Compound & Symmetry & Method & Remark & Result \\
\hline
tetragonal LaAu2Ga2 & I4/mmm, No. 139 & r2SCAN & - & conventional cell volume (10 atoms) 211.0 Å³ \\
Ho2CrO5 & Pnma & r²SCANh & - & conventional cell volume 409.0 Å³; number of formula units Z 4 \\
tetragonal HfPt6Ag & P4/mmm, No. 123 & PET-OMat-S (machine-learned potential) & - & volume of the conventional unit cell (8 atoms) 129.4 Å³ \\
CsS2 & I4/mmm & r2SCAN & - & volume of the unit cell (6 atoms) 213.1 Å³; volume per atom 35.51 Å³ \\
tetragonal SnSiO4 & I-4, No. 82 & CHGNet 0.3.0+D3(BJ) (machine-learned potential) & - & cell volume 212.4 Å³; number of formula units Z 2 \\
monoclinic Ta2V4Zn3N3 & C2/c, No. 15 & r2SCAN & - & unit-cell volume 565.4 Å³; number of formula units Z 4 \\
Bi4S4Br2ICl & Fmm2 & SevenNet-l3i5+D3(BJ) (machine-learned potential) & doubtful: it relaxed to a cell whose proportions differ from the given one's by over 8% & cell volume V 1472 Å³; number of formula units Z 4 \\
monoclinic YTaO4 & P21/c, No. 14 & MACE-MPA-0 (machine-learned potential) & - & conventional cell volume 161.7 Å³; number of atoms in the cell 12 \\
Ti5Si2C3 MAX phase & - & r2SCAN & - & unit cell volume (hexagonal axes, Z = 3) 370.5 Å³ \\
orthorhombic Sr4Ru3O10 & Cmce, No. 64 & r2SCAN & - & volume of the conventional unit cell 871.1 Å³; number of atoms in the cell 68 \\
tetragonal CaSn4 & I4/mmm, No. 139 & HSE06 & - & unit cell volume (10 atoms) 305.6 Å³; volume per atom 30.56 Å³ \\
CaAl2Sb2O7 & R32 & HSE06 & - & volume of the conventional unit cell (hexagonal axes) 550.4 Å³; number of atoms in the cell 36 \\
trigonal GaAlN2 & P3m1, No. 156 & optB86b-vdW & - & unit-cell volume 44.21 Å³; number of formula units Z 1; volume per atom 11.05 Å³ \\
RbNiCrCl6 & P312 & r²SCAN+U+rVV10 & - & volume of the conventional unit cell 240.4 Å³; number of atoms in the cell 9 \\
tetragonal Ti8Rh & I4/mmm, No. 139 & PBEsol & - & cell volume 285.1 Å³; number of atoms in the cell 18 \\
trigonal CuSiF6 & P-31c, No. 163 & PBEsol & - & unit cell volume 169.9 Å³; number of formula units Z 2 \\
triclinic Co5Sc2O12 & P-1, No. 2 & PBE & - & volume of the unit cell (19 atoms) 200.3 Å³ \\
InAl4N2As3 & I-4m2 & PBEsol & - & unit cell volume 351.5 Å³; number of formula units Z 2 \\
hexagonal RaMnS3 & P63/mmc, No. 194 & r2SCAN & - & cell volume 233.0 Å³; number of atoms in the cell 10 \\
cubic LiCu3TiS4 & P-43m, No. 215 & r²SCAN0 & - & conventional cell volume (9 atoms) 166.2 Å³; volume per atom 18.47 Å³ \\
hexagonal Cs6NaSbTe & P-6, No. 174 & r2SCAN & - & unit cell volume 553.0 Å³; number of formula units Z 1; volume per atom 61.44 Å³ \\
Th3P4-type La3Se4 & - & r²SCAN+rVV10 & - & unit cell volume 743.1 Å³; number of formula units Z 4 \\
NbBr4 & C2/m & r²SCAN+rVV10 & - & unit cell volume 574.0 Å³; number of formula units Z 4; volume per atom 28.70 Å³ \\
ZnIn2GeO6 & P4/mmm & PBEsol & - & volume of the conventional unit cell (Z = 1) 109.1 Å³; volume per atom 10.91 Å³ \\
hexagonal KRh6B3 & P-62m, No. 189 & r2SCAN & - & cell volume 169.2 Å³; number of atoms in the cell 10 \\
tetragonal NiCu8 & I4/mmm, No. 139 & GFN1-xTB (tight binding) & - & conventional cell volume 246.4 Å³; number of atoms in the cell 18; volume per atom 13.69 Å³ \\
rhombohedral ZrSn3S8 & R-3m, No. 166 & PBEsol & - & cell volume V (hexagonal axes, 36 atoms) 832.8 Å³; volume per atom 23.13 Å³ \\
Co4Sn & R-3m & r2SCAN & - & cell volume (hexagonal axes) 202.8 Å³; number of formula units Z 3 \\
tetragonal Sc2S2Se & I-4m2, No. 119 & LDA & - & cell volume 228.0 Å³; number of formula units Z 2 \\
cubic CsPbBr3 & Pm-3m, No. 221 & PET-OMAD-S (machine-learned potential) & - & conventional cell volume (Z = 1) 202.6 Å³; volume per atom 40.51 Å³ \\
Heusler MnCo2Sn & - & LDA & - & conventional cell volume (16 atoms) 199.3 Å³ \\
tetragonal PtPdNi2Si2 & P4mm, No. 99 & SCAN & - & unit cell volume (6 atoms) 73.97 Å³ \\